crystal	space group	system	method	remark	result
Cs2MnSe2	Ibam	-	DFT-HSE06	-	calculated minimum direct band gap 3.43 eV
RbMnP2O7	P21/c	-	r2SCAN+U	-	E_hull 0.0 meV per atom; mass density 3.46 g cm⁻³
NbS3	#14	-	r2SCAN+rVV10	-	b-axis electron effective mass 0.32 m_e; effective electron mass in the a direction 0.68 m_e; electron effective mass along c 4.2 m_e
Ba8SrMg2	#12	(010) face, terminated by Ba8SrMg2 over Ba8SrMg2	DFT-r2SCAN	-	Mg surface-atom displacement along the outward normal, referenced to the slab center -0.27 angstrom; Sr surface-atom displacement along the outward normal, referenced to the slab center -0.48 angstrom
NaInWF6	#163	-	DFT-HSE06	-	largest absolute integrated magnetization in any W atomic sphere 0.95 μB
Nd3CuO	#63	-	Meep, on r2SCAN	-	extinction ratio of the wire grid at 365 nm 18.9 dB; 365 nm transmittance as a wire-grid polarizer 64 %
norsethite BaMg(CO3)2	#167	electron transport	r2SCAN + spin-orbit coupling	-	S (300 K, doping 1e+18 cm⁻³) -505 μV K⁻¹; S (300 K, doping 1e+19 cm⁻³) -310 μV K⁻¹; S (300 K, doping 1e+20 cm⁻³) -141 μV K⁻¹; S (300 K, doping 1e+21 cm⁻³) -43 μV K⁻¹
amorphous silicon boron strontium oxide (Si0.62B0.32Sr0.06O1.78)	-	-	r2SCAN+rVV10	a learned potential made the glass	ρ 2.275 g cm⁻³; tensile modulus 46.122 GPa; mean cation coordination number 3.816; average bond length 1.650 angstrom; formation energy E_f -2.852 eV per atom
Cs2TiI2Br4	I4/mmm	-	r2SCAN+rVV10	-	Cs 5p electron count per atom (filled states) 6.0; centre of gravity of the occupied Cs 5p states with respect to the top of the valence band -7.14 eV; Ti 3d electron count per atom (filled states) 2.5; centre of gravity of the occupied Ti 3d states with respect to the top of the valence band -2.62 eV; I 5p electron count per atom (filled states) 5.4; centre of gravity of the occupied I 5p states with respect to the top of the valence band -1.20 eV
Ti3Ni4Bi2Sb2	#121	electron transport	r2SCAN + spin-orbit coupling	The undoped crystal's own electrons and holes change the coefficient by 10 μV/K or more up to 10¹⁹ per cm³ at 600 K and up to 10²⁰ at 900 K, and the second set's often at heavier doping and lower temperature too. Those values hang on the gap, and on giving electrons and holes the same relaxation time. HSE06 gives these bands a gap of 0.63 eV	maximum PF/τ at 300 K 13 ×10¹⁰ W/(m K² s); maximum PF/τ at 600 K 39 ×10¹⁰ W/(m K² s); maximum PF/τ at 900 K 57 ×10¹⁰ W/(m K² s)
Fm-3m Al(111) on Cmcm InI(010)	-	-	r2SCAN+rVV10	-	shortest interfacial contact distance 2.97 angstrom; interfacial dipole energy 0.215 eV
RbVF4	#65	-	r2SCAN+U	-	ΔE_f -3.19 eV per atom